Simulation summary

Crystal; Space group; System; experiment; Method; Remark; Result
CaAl2Si2-type BaCd2As2; -; Ba vacancy; -; r²SCAN+rVV10 with HSE06 band edges; -; "(0/1-) charge transition level above the VBM 0.01 eV; (0/1-) charge transition level below the CBM 0.97 eV; (1-/2-) charge transition level above the VBM 0.05 eV; (1-/2-) charge transition level below the CBM 0.93 eV"
amorphous 61TiO2·39ZrO2; -; -; -; r²SCAN+rVV10; a learned potential made the glass; "isochoric specific heat capacity from harmonic phonons at 500 K 0.683 J g⁻¹ K⁻¹; isochoric specific heat capacity from harmonic phonons at 600 K 0.708 J g⁻¹ K⁻¹"
Dy3AlC; Pm-3m; -; -; r2SCAN; -; "Dy-projected mean phonon frequency 101 cm^-1; Al-projected mean phonon frequency 182 cm^-1; C-projected mean phonon frequency 433 cm^-1"
amorphous Hf0.72Al0.28O0.744N0.744; -; -; -; r²SCAN+rVV10; a learned potential made the glass; "isochoric specific heat capacity from harmonic phonons at 100 K 0.116 J g⁻¹ K⁻¹; isochoric specific heat capacity from harmonic phonons at 150 K 0.172 J g⁻¹ K⁻¹; isochoric specific heat capacity from harmonic phonons at 200 K 0.220 J g⁻¹ K⁻¹; isochoric specific heat capacity from harmonic phonons at 250 K 0.257 J g⁻¹ K⁻¹; isochoric specific heat capacity from harmonic phonons at 300 K 0.285 J g⁻¹ K⁻¹; isochoric specific heat capacity from harmonic phonons at 400 K 0.322 J g⁻¹ K⁻¹"
FrBaF3; R3c, no. 161; -; -; r2SCAN; -; m_e* 0.43 m_e
ordered YSe0.25S0.75; Pm-3m, no. 221; -; -; r2SCAN; -; "absorptive part of the interband relative permittivity at 3 eV 1.2; absorptive part of the interband relative permittivity at 5 eV 3.3"
C15H18BrNO4S; P21; -; -; HSE06; -; calculated E_gap 4.77 eV
Sc2NiAu; Fm-3m, no. 225; -; -; r2SCAN; -; "average atomic basin volume of scandium from Bader analysis 10.9 Å3; average atomic basin volume of nickel from Bader analysis 20.7 Å3; average atomic basin volume of gold from Bader analysis 27.9 Å3"
TiSSe; P3m1; -; -; r²SCAN+D3(BJ); -; calculated E_gap 0.00 eV
CdI2-type iridium ditelluride; -; -; bulk modulus 126 GPa; r²SCAN+rVV10; -; B_0 64 GPa
SrCaMg2Cl8; P2/m, no. 10; -; -; r²SCAN+rVV10; -; energy offset between the first and second valence bands 0.00 eV
RbRh(SO4)2; C2/m, no. 12; -; -; r2SCAN; -; "distance to the convex hull 0.0 meV atom⁻¹; energy of cohesion 4.39 eV/atom; crystal density 3.73 g/cm3"
potassium perchlorate; Pnma, no. 62; hole transport; -; HSE06 with spin–orbit coupling; The holes are so heavy that they may hop rather than move in bands, which the calculation assumes; "thermopower S with 1e+18 carriers/cm³ at 300 K 797 uV/K; thermopower S with 1e+19 carriers/cm³ at 300 K 599 uV/K; thermopower S with 1e+20 carriers/cm³ at 300 K 401 uV/K; thermopower S with 1e+21 carriers/cm³ at 300 K 209 uV/K"
Na2CaGeCl6; R3, no. 146; -0.75% (0001) biaxial strain; -; PBEsol; -; "lowest optical phonon frequency at Γ (imaginary shown as negative) 76.79 cm^-1; average ε_∞ 3.334; isotropically averaged refractive index n(λ → ∞) 1.826; birefringence (n_e − n_o) 0.013"
MgCd3AsSe2I; P1, no. 1; -; -; HSE06; -; excess enthalpy over a mechanical mixture of I-4 Cd4AsSe2I and I-4 Mg4AsSe2I -4.109 meV atom⁻¹
Na2LiI2Br; Cmc21, no. 36; -; -; r²SCAN+rVV10 shifted to the HSE06 gap; -; "static index of refraction (electronic only) 1.80; ε_inf 3.25; real refractive index (589 nm) 1.85; long-wavelength birefringence 0.010; 589 nm birefringence 0.011; Abbe number 28"
Sb8Te3(0001) slab; R-3m, no. 166; terminated by Te over Sb; -; r²SCAN+rVV10; -; work function 4.39 eV
BaRhIr2Ga4; R-3m, no. 166; -; -; r2SCAN; -; "principal EFG component V_zz at the Ba site -7.67 ×10²¹ V/m²; asymmetry parameter η of the Ba EFG tensor 0.00; abs(C_Q) for Ba 43.8 MHz; frequency of the uppermost Ba NQR line 21.9 MHz; principal EFG component V_zz at the Rh site -2.12 ×10²¹ V/m²; asymmetry parameter η of the Rh EFG tensor 0.00"
OsGe2; P4/mmm; -; OsGe2 (monoclinic, C2/m): density 11.1 g/cm³ (pycnometric); PBEsol; -; "crystal density 11.43 g/cm3; formation energy ΔE_cp relative to the most competing phases 180 meV atom⁻¹; DOS(E_F) 0.157 per eV per atom"
CdMg3S3Se; Pmm2, no. 25; -; -; PBEsol; -; static dielectric constant κ 7.4
NbW2CrN2; P4mm, no. 99; -; -; HSE06; -; largest single-site spin moment (m_max) 2.333 μ_B
Ni3InGe2; P6/mmm, no. 191; -; -; r2SCAN; metallic, and in good metals electrons carry most of the heat; "Pugh's ratio B/G 2.14; longitudinal wave velocity 5.34 km/s; shear sound velocity 2.86 km/s; Debye-averaged speed of sound 3.20 km/s; Θ_D 389 K; minimum phonon thermal conductivity 1.0 W/(m K)"
TiFe2Al; P4/mmm, no. 123; -2.25% (100) biaxial strain; -; WC; -; "density of electronic states g(E) within roughly 0.2 eV on either side of the Fermi level 1.202 states/eV per atom; mean carrier speed at the Fermi energy 2.010 10⁵ m/s; degree of spin polarisation around E_F -11.11 %; largest single-site spin moment (m_max) 0.085 μ_B"
C10H14Cl6N4Sn; P-1, no. 2; -; -; r²SCAN+rVV10; -; "electron occupation of the 2p subshell per nitrogen atom 3.8; occupied N 2p band centre relative to the VBM -5.89 eV; electron occupation of the 1s subshell per hydrogen atom 0.6; occupied H 1s band centre relative to the VBM -6.51 eV; electron occupation of the 3p subshell per chlorine atom 5.5; occupied Cl 3p band centre relative to the VBM -1.80 eV"
Sr4BiTe2Br; I4/mmm, no. 139; -; -; HSE06; -; "calculated max. energy gap near E_F 1.646 eV; calculated energy gap between occupied and unoccupied states 1.646 eV"
cesium bromodiiodide; Pnma, no. 62; -; -; r2SCAN; -; r2SCAN-calculated gap in the absence of spin-orbit effects 2.18 eV
ScMg2Ag; F-43m; (100) surface; -; r2SCAN; -; surface energy γ 1.09 J/m^2
AgCuAl2O4; P-6m2, no. 187; -; -; r2SCAN; -; m_e* 0.79 m_e
MnCo3Al4; P4/mmm, no. 123; -; -; r2SCAN; -; "μ_0M_s 0.24 T; spin polarisation P(E_F) -11 %"
Ni2ZnGe; P4/mmm, no. 123; -; -; r2SCAN; -; "absorption cross section per unit volume of a small sphere in water from 400 to 700 nm 24 μm²/μm³; absorption cross section per unit volume of a small sphere in water from 700 to 1350 nm 7.0 μm²/μm³"
MnFeNiGa; F-43m, no. 216; at 10 GPa; -; MACE-MPA-0 (machine-learned potential); -; volume per atom 11.5 Å³ per atom
Mn2Pt9Al; P4/mmm, no. 123; -; -; r2SCAN; -; "mean Bader effective charge Q_B of Mn 1.12 e; mean Bader effective charge Q_B of Pt -0.49 e; mean Bader effective charge Q_B of Al 2.19 e"